Computed values

r²SCAN run on YMg2In3 [Cmmm] finished: unit-cell volume = 282.8 Å³, number of formula units Z = 2
MACE-MPA-0 (machine-learned potential) run on pyrite-type CdSe2 finished: volume of the conventional unit cell (12 atoms) = 309.7 Å³
rev-vdW-DF2 run on Sn2MgO3 [P4/nmm] finished: volume of the unit cell = 211.5 Å³, number of formula units Z = 2
r2SCAN+rVV10 run on Rb2(NH2)Cl [Pnma] finished: unit cell volume (24 atoms) = 508.1 Å³